With DFT (r2SCAN), we obtain for CaAl2As2O7 (R32) a Fröhlich-model mass m* of valence-band holes of 8.8 m₀ and a me* (Fröhlich model) of 1.8 m₀.

With DFT (r2SCAN), we obtain for AgCuCdSiTe4 (I-4) a Fröhlich-model mass m* of valence-band holes of 0.40 m₀ and a me* (Fröhlich model) of 0.091 m₀.